1. orthorhombic disilicon dinitride oxide, diffusion of interstitial La, q = +3: HSE06 migration barrier (along [0 0 1]) 1.68 eV
2. WS2 [P63/mmc], Si migration by the interstitial mechanism, bulk 2H, charge 0: HSE06 migration barrier (within the (0 0 1) plane) 0.67 eV
3. diamond-cubic germanium, diffusion of interstitial Ni, q = 0: HSE06 migration barrier (in all three dimensions) 0.31 eV
4. rock-salt zirconium nitride, Zr-vacancy-assisted migration of Zr-site In: r²SCAN migration barrier (in all three dimensions) 4.37 eV, top of the highest hop in which the guest moves 1.74 eV
5. CaMg2 [P63/mmc, #194], diffusion of interstitial Mg, path: the easiest: r2SCAN on a learned potential's paths migration barrier 0.11 eV
6. bixbyite indium oxide, diffusion of interstitial W, q = +4: r²SCAN (remark: In r2SCAN a form with the displaced host atom further from the guest, or the host further rearranged, lies up to 1.2 eV below the lowest compact form; If the spin changes on the way, to 2 unpaired electrons, the barrier in r2SCAN could be as low as 1.58 eV; If the spin changes on the way, to 2 unpaired electrons, the barrier in HSE06 could be as low as 1.50 eV) migration barrier (in all three dimensions) 1.94 eV
7. bulk 2H-molybdenum disulfide, diffusion of interstitial He, q = 0: r²SCAN (remark: this method missed its lab check) migration barrier (within the (0 0 1) plane) 0.90 eV
8. corundum alumina, O diffusion via vacancies, q = +2: RPA+ on HSE06's orbitals (remark: not checked against measurements) migration barrier (one hop, over the third shortest distance, 2.73 Å) 1.93 eV
9. rutile titanium dioxide, Ti-vacancy-assisted migration of Ti-site Ta, q = -3: HSE06 (remark: this method missed its lab check) migration barrier (along [0 0 1]) 2.09 eV
10. β-silicon nitride, diffusion of interstitial Sn, q = +2: CCSD(T) embedded in RPA+ (remark: this method missed its lab check) migration barrier (along [0 0 1]) 0.09 eV
11. polar orthorhombic hafnium oxide, diffusion of interstitial B, q = +3: CCSD(T) embedded in RPA+ (remark: this method missed its lab check) migration barrier (along [0 0 1]) 0.68 eV
12. bixbyite yttrium oxide, Y-vacancy-assisted migration of Y-site Al, q = -3: r²SCAN migration barrier (in all three dimensions) 2.20 eV, top of the highest hop in which the guest moves 1.79 eV
13. rutile tin dioxide, diffusion of interstitial Ca, q = +2: HSE06 (remark: this method missed its lab check) migration barrier (along [0 0 1]) 0.23 eV
14. GeO2, N migration by the interstitial mechanism, rutile, charge +1: CCSD(T) embedded in RPA+ (remark: this method missed its lab check) migration barrier (in all three dimensions) 0.92 eV
15. zircon-type hafnium silicate, diffusion of interstitial Ru, q = +2: r²SCAN (remark: At the highest saddle the closed shell isn't the lowest electronic state; If the spin changes on the way, to 2 unpaired electrons, the barrier in r2SCAN could be as low as 1.84 eV; If the spin changes on the way, to 2 unpaired electrons, the barrier in HSE06 could be as low as 1.96 eV) migration barrier (along [0 0 1]) 2.11 eV, upper bound on the migration barrier (in all three dimensions) 4.03 eV
16. wurtzite aluminum nitride, diffusion of interstitial Si, q = +4: RPA+ on r2SCAN's orbitals (remark: r2SCAN's barrier changed by +0.40 eV from the smaller supercell to the larger, so it may not be converged in the cell's size; this method missed its lab check) migration barrier (within the (0 0 1) plane) 3.04 eV
17. bcc tantalum, Ta-vacancy-assisted migration of Ta-site Al: r²SCAN migration barrier (in all three dimensions) 0.91 eV, top of the highest hop in which the guest moves 0.90 eV, activation energy of diffusion 3.61 eV, vacancy formation energy 3.05 eV, solute-vacancy binding energy (positive if they attract) 0.35 eV; vs lab value: Ta (phase not stated): activation energy of diffusion 306.2 kJ/mol (for Al, 1750 to 2050 K)